Calculated properties

Q: What does LDA give for monoclinic Ca1 O2 P2 Sc2 Sr1 [Pm, monoclinic]?
A: The unit cell volume is 171.1 Å³ and the number of atoms in the cell is 8.

Task: estimate the PBE result for tetragonal O2 Pb1 Te1 Ti1 [I4mm, tetragonal].
Answer: volume of the conventional unit cell (10 atoms) 183.2 Å³

Task: estimate the PBEsol result for trigonal ordered In0.5Sc0.5N [P3m1, trigonal].
Answer: cell volume V (4 atoms) 59.13 Å³

Q: What does PBEsol give for tetragonal Co5 Nb1 Ta2 Ti2 [P4/mmm, tetragonal]?
A: The cell volume V is 132.3 Å³ and the number of atoms in the cell is 10.

Task: estimate the PBEsol result for orthorhombic H4 Pb1 [Cmcm, orthorhombic].
Answer: unit-cell volume (Z = 4) 226.0 Å³

Task: estimate the HSE06 result for orthorhombic Al1 Co1 Ni1 [Cmcm, orthorhombic] (remark: doubtful).
Answer: unit cell volume 140.9 Å³, number of formula units Z 4 and volume per atom 11.74 Å³

Task: estimate the MACE-MPA-0 (machine-learned potential) result for Ca2HgO3 [R-3m].
Answer: unit-cell volume (hexagonal axes) 295.7 Å³ and number of formula units Z 3

Q: What does Stillinger-Weber (force field) give for orthorhombic Cd2 S2 Te1 Zn1 [Imm2, orthorhombic]?
A: The volume of the unit cell (12 atoms) is 310.8 Å³.

Task: estimate the r²SCAN result for monoclinic Li2 O4 Rb2 Th1 [C2/m, monoclinic].
Answer: unit cell volume (18 atoms) 309.1 Å³

Q: What does PBE give for orthorhombic Mo2 Nb1 W1 [Cmm2, orthorhombic]?
A: The unit-cell volume is 131.0 Å³ and the number of formula units Z is 2.

Task: estimate the SCAN result for half-Heusler HfIrAs [F-43m].
Answer: unit-cell volume (12 atoms) 220.0 Å³

Q: What does r²SCAN give for Sc2ReTc3 [P63/mmc]?
A: The volume of the conventional unit cell is 202.2 Å³ and the number of formula units Z is 2.